DFT results

[r2SCAN+rVV10] monoclinic In₂Se₃ (#12): mean Bader basin volume (In) = 20.6 Å³, mean Bader basin volume (Se) = 33.8 Å³
[r2SCAN+rVV10] RbBi3S5 (Pnma): mean Bader basin volume (Rb) = 29.3 Å³, mean Bader basin volume (Bi) = 22.5 Å³, mean Bader basin volume (S) = 31.0 Å³
[DFT (r2SCAN)] monoclinic VInO₄ (#12): mean Bader basin volume (In) = 11.8 Å³, mean Bader basin volume (V) = 7.6 Å³, mean Bader basin volume (O) = 15.8 Å³
[r2SCAN+U] orthorhombic K₂Fe₄Cm₂O₁₁ (#65): mean Bader basin volume (K) = 16.1 Å³, mean Bader basin volume (Fe) = 7.8 Å³, mean Bader basin volume (Cm) = 15.7 Å³, mean Bader basin volume (O) = 12.3 Å³
[DFT (r2SCAN)] orthorhombic ZnRh₆Ti₅ (#71): mean Bader basin volume (Ti) = 9.4 Å³, mean Bader basin volume (Rh) = 19.2 Å³, mean Bader basin volume (Zn) = 11.8 Å³
[DFT (r2SCAN)] triclinic Pt₃Pd₄P₂ (#2): mean Bader basin volume (Pd) = 16.0 Å³, mean Bader basin volume (Pt) = 17.4 Å³, mean Bader basin volume (P) = 11.8 Å³
[DFT (r2SCAN)] orthorhombic Co₂ZrPa (#38): mean Bader basin volume (Pa) = 20.7 Å³, mean Bader basin volume (Zr) = 14.4 Å³, mean Bader basin volume (Co) = 16.7 Å³
[DFT (r2SCAN)] cubic Ni₂₁Mg₂P₆ (#225): mean Bader basin volume (Mg) = 5.6 Å³, mean Bader basin volume (Ni) = 11.8 Å³, mean Bader basin volume (P) = 11.7 Å³
[DFT (r2SCAN)] Sr2Pt6Ge3 (P-62m): mean Bader basin volume (Sr) = 16.7 Å³, mean Bader basin volume (Pt) = 22.1 Å³, mean Bader basin volume (Ge) = 15.4 Å³
[DFT (r2SCAN)] Y4SiN3 (P63/mmc): mean Bader basin volume (Y) = 13.9 Å³, mean Bader basin volume (Si) = 29.5 Å³, mean Bader basin volume (N) = 16.4 Å³
[DFT (r2SCAN)] Hf3Zr3GeSb2 (P-62m): mean Bader basin volume (Hf) = 18.0 Å³, mean Bader basin volume (Zr) = 17.8 Å³, mean Bader basin volume (Ge) = 23.7 Å³, mean Bader basin volume (Sb) = 30.6 Å³
[DFT (r2SCAN)] Li3Sc3SnGe2 (P-62m): mean Bader basin volume (Li) = 3.4 Å³, mean Bader basin volume (Sc) = 12.9 Å³, mean Bader basin volume (Sn) = 45.1 Å³, mean Bader basin volume (Ge) = 35.1 Å³
[DFT (r2SCAN)] tetragonal Al₂Ir₂Mn₂VTa (#115): mean Bader basin volume (Ta) = 12.4 Å³, mean Bader basin volume (V) = 9.2 Å³, mean Bader basin volume (Mn) = 13.3 Å³, mean Bader basin volume (Ir) = 24.4 Å³, mean Bader basin volume (Al) = 5.0 Å³
[r2SCAN+rVV10] monoclinic InBa₅Te₆ (#12): mean Bader basin volume (Ba) = 29.6 Å³, mean Bader basin volume (In) = 27.1 Å³, mean Bader basin volume (Te) = 53.4 Å³
[r2SCAN+U] tetragonal MgCuO₂ (#141): mean Bader basin volume (Cu) = 9.3 Å³, mean Bader basin volume (Mg) = 4.4 Å³, mean Bader basin volume (O) = 12.2 Å³
[r2SCAN+rVV10] monoclinic Cr₅CsTe₈ (#12): mean Bader basin volume (Cs) = 37.0 Å³, mean Bader basin volume (Cr) = 12.3 Å³, mean Bader basin volume (Te) = 35.8 Å³